First-principles data

zincblende MgSe by PBEsol, with HSE06's band energies -> hole momentum relaxation time 13 fs, full-matrix-element hole mobility along the axis where it is largest 17 cm²/Vs, absolute value of the Seebeck coefficient S at p = 10¹⁸ cm⁻³ (p-type, same model) 540 uV/K, m*_DOS,h (HSE06 bands) 2.15 m_e, weighted electron mobility μ(m*_DOS/me)^(3/2) 30 cm²/Vs, hole weighted mobility μw (mobility × DOS mass^(3/2)) 54 cm²/Vs